Crystal; Space group; Functional; Remark; Result
Mg2ZnS3; Cc, no. 9; r2SCAN; signs depend on the cell's orientation; "electro-optical coefficient r33 0.70 pm/V; electro-optical coefficient r62 0.41 pm/V; electro-optical coefficient r21 0.39 pm/V; electro-optical coefficient r11 -0.38 pm/V; electro-optical coefficient r42 -0.33 pm/V; electro-optical coefficient r23 -0.31 pm/V"
CdZnTeSe; R3m; r²SCAN and r²SCAN+rVV10; signs depend on the cell's orientation; "electro-optical coefficient r33 3.86 pm/V; electro-optical coefficient r22 -3.45 pm/V; electro-optical coefficient r51 -2.60 pm/V; electro-optical coefficient r13 -2.51 pm/V"
Cd3BeSe4; P-43m, no. 215; r²SCAN and r²SCAN+rVV10; signs depend on the cell's orientation; electro-optical coefficient r41 -2.71 pm/V
AgGaSnSe4; I-4; r²SCAN and r²SCAN+rVV10; signs depend on the cell's orientation; "electro-optical coefficient r41 -6.14 pm/V; electro-optical coefficient r63 -4.74 pm/V; electro-optical coefficient r51 0.91 pm/V; electro-optical coefficient r13 0.64 pm/V"
BPSe4; I-4; r2SCAN; signs depend on the cell's orientation; "electro-optical coefficient r41 -4.23 pm/V; electro-optical coefficient r63 -4.03 pm/V; electro-optical coefficient r13 -2.55 pm/V; electro-optical coefficient r51 -1.83 pm/V"
SrNiTeO6; P312; r²SCAN and r²SCAN+U; signs depend on the cell's orientation; "electro-optical coefficient r22 -0.95 pm/V; electro-optical coefficient r41 -0.28 pm/V"
ZnMo2O7; P21; r2SCAN; signs depend on the cell's orientation; "electro-optical coefficient r22 -4.39 pm/V; electro-optical coefficient r43 -1.74 pm/V; electro-optical coefficient r41 -1.10 pm/V; electro-optical coefficient r12 -0.56 pm/V; electro-optical coefficient r61 -0.47 pm/V; electro-optical coefficient r52 -0.46 pm/V"
Ag4HgGe2S7; Cc; r2SCAN; signs depend on the cell's orientation; "electro-optical coefficient r42 1.85 pm/V; electro-optical coefficient r11 -1.73 pm/V; electro-optical coefficient r53 -1.63 pm/V; electro-optical coefficient r31 -0.66 pm/V"
half-Heusler TiIrAs; -; r2SCAN; signs depend on the cell's orientation; electro-optical coefficient r41 1.35 pm/V
ordered Zr0.5Ti0.5O2; P21212, no. 18; r2SCAN; signs depend on the cell's orientation; "electro-optical coefficient r52 -11.7 pm/V; electro-optical coefficient r41 -10.8 pm/V; electro-optical coefficient r63 -0.85 pm/V"
AsTeS2; P1; r²SCAN and r²SCAN+rVV10; signs depend on the cell's orientation; "electro-optical coefficient r22 10.0 pm/V; electro-optical coefficient r33 3.12 pm/V; electro-optical coefficient r62 1.75 pm/V; electro-optical coefficient r42 1.44 pm/V; electro-optical coefficient r23 1.44 pm/V; electro-optical coefficient r12 0.74 pm/V"
Bi3(Se2O5)(SeO3)3F; P21, no. 4; r2SCAN; signs depend on the cell's orientation; "electro-optical coefficient r22 2.27 pm/V; electro-optical coefficient r61 1.64 pm/V; electro-optical coefficient r52 0.75 pm/V; electro-optical coefficient r12 0.75 pm/V; electro-optical coefficient r32 -0.60 pm/V; electro-optical coefficient r43 -0.24 pm/V"
InAl2F9; P321; r2SCAN; signs depend on the cell's orientation; "electro-optical coefficient r41 -0.48 pm/V; electro-optical coefficient r11 -0.20 pm/V"
HfP2S6; R3; r²SCAN and r²SCAN+rVV10; signs depend on the cell's orientation; "electro-optical coefficient r22 -2.88 pm/V; electro-optical coefficient r41 0.43 pm/V; electro-optical coefficient r33 0.21 pm/V; electro-optical coefficient r11 -0.07 pm/V; electro-optical coefficient r51 0.07 pm/V; electro-optical coefficient r13 0.06 pm/V"
Ca2LaTaO6; Pc, no. 7; r2SCAN; signs depend on the cell's orientation; "electro-optical coefficient r33 -1.40 pm/V; electro-optical coefficient r62 1.29 pm/V; electro-optical coefficient r21 0.50 pm/V; electro-optical coefficient r53 0.06 pm/V"
BaGe2P2; P42mc, no. 105; r2SCAN; signs depend on the cell's orientation; "electro-optical coefficient r33 -3.46 pm/V; electro-optical coefficient r51 -0.77 pm/V; electro-optical coefficient r13 -0.35 pm/V"